Calculated properties

Task: estimate the r2SCAN+rVV10 result for Sr<sub>2</sub>SiSe<sub>2</sub>S<sub>2</sub> (space group P2<sub>1</sub>/m).
Answer: root mean square displacement (RMSD) of Se along the crystallographic a axis at 298 K 0.112 angstrom, r.m.s. amplitude of vibration of selenium parallel to the b axis at 298 K 0.156 angstrom, r.m.s. amplitude of thermal vibration of Se along the c-axis at T = 298 K 0.097 angstrom, root mean square displacement (RMSD) of S along the crystallographic a axis at 298 K 0.111 angstrom, r.m.s. amplitude of vibration of sulfur parallel to the b axis at 298 K 0.094 angstrom and r.m.s. amplitude of thermal vibration of S along the c-axis at T = 298 K 0.114 angstrom

Q: What does r²SCAN give for Mg3WN4 (space group Pmn21)?
A: The root mean square displacement (RMSD) of N along the crystallographic a axis at 298 K is 0.072 angstrom, the r.m.s. amplitude of vibration of nitrogen parallel to the b axis at 298 K is 0.072 angstrom and the r.m.s. amplitude of thermal vibration of N along the c-axis at T = 298 K is 0.079 angstrom.

Q: What does r²SCAN give for ThPdIn (space group P-62m)?
A: The r.m.s. amplitude of thermal vibration of Th along the c-axis at T = 298 K is 0.083 angstrom, the square root of the mean-square displacement (MSD) of Th along an axis normal to c at 298 K is 0.083 angstrom, the r.m.s. amplitude of thermal vibration of Pd along the c-axis at T = 298 K is 0.097 angstrom, the square root of the mean-square displacement (MSD) of Pd along an axis normal to c at 298 K is 0.095 angstrom, the r.m.s. amplitude of thermal vibration of In along the c-axis at T = 298 K is 0.086 angstrom and the square root of the mean-square displacement (MSD) of In along an axis normal to c at 298 K is 0.085 angstrom.

Q: What does r²SCAN give for Ba<sub>4</sub>InNbO<sub>8</sub> (barium indium niobium oxide) (space group Cmmm)?
A: The root mean square displacement (RMSD) of Nb along the crystallographic a axis at 298 K is 0.058 angstrom, the r.m.s. amplitude of vibration of niobium parallel to the b axis at 298 K is 0.069 angstrom, the r.m.s. amplitude of thermal vibration of Nb along the c-axis at T = 298 K is 0.058 angstrom, the root mean square displacement (RMSD) of O along the crystallographic a axis at 298 K is 0.104 angstrom, the r.m.s. amplitude of vibration of oxygen parallel to the b axis at 298 K is 0.095 angstrom and the r.m.s. amplitude of thermal vibration of O along the c-axis at T = 298 K is 0.106 angstrom.

Task: estimate the r²SCAN result for Na<sub>2</sub>S<sub>2</sub>O<sub>6</sub>·2H<sub>2</sub>O (space group Pnma).
Answer: root mean square displacement (RMSD) of S along the crystallographic a axis at 298 K 0.111 angstrom, r.m.s. amplitude of vibration of sulfur parallel to the b axis at 298 K 0.116 angstrom, r.m.s. amplitude of thermal vibration of S along the c-axis at T = 298 K 0.107 angstrom, root mean square displacement (RMSD) of O along the crystallographic a axis at 298 K 0.152 angstrom, r.m.s. amplitude of vibration of oxygen parallel to the b axis at 298 K 0.148 angstrom and r.m.s. amplitude of thermal vibration of O along the c-axis at T = 298 K 0.136 angstrom

Task: estimate the r2SCAN+rVV10 result for Sr<sub>3</sub>InP<sub>3</sub> (strontium indium phosphide) (space group Pnma).
Answer: root mean square displacement (RMSD) of Sr along the crystallographic a axis at 298 K 0.105 angstrom, r.m.s. amplitude of vibration of strontium parallel to the b axis at 298 K 0.098 angstrom, r.m.s. amplitude of thermal vibration of Sr along the c-axis at T = 298 K 0.106 angstrom, root mean square displacement (RMSD) of In along the crystallographic a axis at 298 K 0.097 angstrom, r.m.s. amplitude of vibration of indium parallel to the b axis at 298 K 0.090 angstrom and r.m.s. amplitude of thermal vibration of In along the c-axis at T = 298 K 0.092 angstrom

Q: What does r²SCAN give for NaZnSiO3(OH) (space group P212121)?
A: The root mean square displacement (RMSD) of O along the crystallographic a axis at 298 K is 0.106 angstrom, the r.m.s. amplitude of vibration of oxygen parallel to the b axis at 298 K is 0.102 angstrom and the r.m.s. amplitude of thermal vibration of O along the c-axis at T = 298 K is 0.108 angstrom.

Task: estimate the r²SCAN result for CaCO<sub>3</sub>-IIIb (space group P-1).
Answer: root mean square displacement (RMSD) of O along the crystallographic a axis at 298 K 0.108 angstrom, r.m.s. amplitude of vibration of oxygen parallel to the b axis at 298 K 0.108 angstrom and r.m.s. amplitude of thermal vibration of O along the c-axis at T = 298 K 0.109 angstrom

Task: estimate the r2SCAN+rVV10 result for LaAgSe<sub>2</sub> (lanthanum silver selenide) (space group P2<sub>1</sub>/c).
Answer: root mean square displacement (RMSD) of Ag along the crystallographic a axis at 298 K 0.129 angstrom, r.m.s. amplitude of vibration of silver parallel to the b axis at 298 K 0.130 angstrom, r.m.s. amplitude of thermal vibration of Ag along the c-axis at T = 298 K 0.140 angstrom, root mean square displacement (RMSD) of La along the crystallographic a axis at 298 K 0.103 angstrom, r.m.s. amplitude of vibration of lanthanum parallel to the b axis at 298 K 0.091 angstrom and r.m.s. amplitude of thermal vibration of La along the c-axis at T = 298 K 0.095 angstrom

Task: estimate the r²SCAN result for perovskite LaInO<sub>3</sub>.
Answer: root mean square displacement (RMSD) of O along the crystallographic a axis at 298 K 0.089 angstrom, r.m.s. amplitude of vibration of oxygen parallel to the b axis at 298 K 0.095 angstrom and r.m.s. amplitude of thermal vibration of O along the c-axis at T = 298 K 0.089 angstrom

Q: What does r²SCAN give for Na<sub>5</sub>GdMo<sub>4</sub>O<sub>16</sub> (sodium gadolinium molybdenum oxide) (space group I4<sub>1</sub>/a)?
A: The r.m.s. amplitude of thermal vibration of O along the c-axis at T = 298 K is 0.113 angstrom and the square root of the mean-square displacement (MSD) of O along an axis normal to c at 298 K is 0.114 angstrom.

Task: estimate the r²SCAN result for CuHg<sub>2</sub>InS<sub>4</sub> (copper mercury indium sulfide) (space group Pmn2<sub>1</sub>).
Answer: root mean square displacement (RMSD) of In along the crystallographic a axis at 298 K 0.118 angstrom, r.m.s. amplitude of vibration of indium parallel to the b axis at 298 K 0.115 angstrom, r.m.s. amplitude of thermal vibration of In along the c-axis at T = 298 K 0.114 angstrom, root mean square displacement (RMSD) of S along the crystallographic a axis at 298 K 0.118 angstrom, r.m.s. amplitude of vibration of sulfur parallel to the b axis at 298 K 0.116 angstrom and r.m.s. amplitude of thermal vibration of S along the c-axis at T = 298 K 0.115 angstrom